Simulation summary

Q: What does r2SCAN meta-GGA give for orthorhombic Re-Ga compound ReGa5 in Cmce?
A: The plasma frequency is 2.34 eV, the Fermi velocity vF (rms) is 4.17 ×10⁵ m/s, the figure of merit ρ0λ is 42.3 ×10⁻¹⁶ Ω m², the plasma frequency along the direction where it is lowest is 1.45 eV, the ħω_p (max) is 2.94 eV and the ρλ product along the best axis is 30.4 ×10⁻¹⁶ Ω m².

Task: estimate the r2SCAN meta-GGA result for triclinic Mg-Ni compound Mg6Ni in P-1.
Answer: plasma frequency 5.04 eV, Fermi velocity vF (rms) 7.98 ×10⁵ m/s, figure of merit ρ0λ 16.3 ×10⁻¹⁶ Ω m², plasma frequency along the direction where it is lowest 4.53 eV, ħω_p (max) 5.49 eV and ρλ product along the best axis 14.4 ×10⁻¹⁶ Ω m²

Task: estimate the r2SCAN meta-GGA result for orthorhombic Hf-Fe-Co compound Hf6FeCo5 in Immm.
Answer: plasma frequency 3.93 eV, Fermi velocity vF (rms) 4.90 ×10⁵ m/s, figure of merit ρ0λ 16.6 ×10⁻¹⁶ Ω m², plasma frequency along the direction where it is lowest 3.65 eV, ħω_p (max) 4.24 eV and ρλ product along the best axis 14.5 ×10⁻¹⁶ Ω m²

Task: estimate the r2SCAN meta-GGA result for tetragonal ordered Zr0.2Ti0.8Fe in P4/mmm.
Answer: plasma frequency 4.92 eV, Fermi velocity vF (rms) 4.50 ×10⁵ m/s, figure of merit ρ0λ 10.1 ×10⁻¹⁶ Ω m², plasma frequency along the direction where it is lowest 3.90 eV, ħω_p (max) 5.35 eV and ρλ product along the best axis 8.56 ×10⁻¹⁶ Ω m²